Calculated properties

Q: What does r²SCAN give for TiInBr<sub>6</sub> [R-3, rhombohedral]?
A: The volume of the conventional unit cell (hexagonal axes) is 687.9 Å³, the number of formula units Z is 3 and the volume per atom is 28.66 Å³.

Q: What does SevenNet-l3i5 (machine-learned potential) give for Hf<sub>2</sub>Nb<sub>2</sub>VC<sub>5</sub> [R3m, rhombohedral]?
A: The volume of the conventional unit cell (hexagonal axes) is 341.7 Å³ and the number of formula units Z is 3.

Task: estimate the PBEsol result for Hf<sub>2</sub>InO [P6<sub>3</sub>/mmc, hexagonal].
Answer: volume of the conventional unit cell (8 atoms) 129.8 Å³

Q: What does MACE-MPA-0 (machine-learned potential) give for MnB<sub>2</sub> (manganese diboride) [Cmmm, orthorhombic] (remark: not the ground state; doubtful: it relaxed to a cell whose proportions differ from the given one's by over 8%)?
A: The volume of the conventional unit cell is 42.87 Å³, the number of formula units Z is 2 and the volume per atom is 7.144 Å³.

Task: estimate the MACE-MPA-0 (machine-learned potential) result for MoRh<sub>2</sub>Pt [Pmm2, orthorhombic].
Answer: volume of the conventional unit cell (4 atoms) 59.10 Å³

Q: What does PBEsol give for Be<sub>3</sub>Mg [P-6m2, hexagonal]?
A: The volume of the conventional unit cell (Z = 1) is 45.96 Å³ and the volume per atom is 11.49 Å³.

Q: What does Stillinger-Weber (force field) give for Hg3SSe2 [P3m1]?
A: The volume of the conventional unit cell is 324.9 Å³ and the number of formula units Z is 2.

Task: estimate the r²SCAN+D3(BJ) result for ilmenite lithium niobate.
Answer: volume of the conventional unit cell (hexagonal axes, Z = 6) 328.2 Å³